{"formula": "CaAl2C2", "sg": "P-3m1", "xc": "diffusion Monte Carlo on cohesion (with LDA's fixed nodes)", "cohesive energy E_coh from diffusion quantum Monte Carlo [eV atom⁻¹]": 5.17}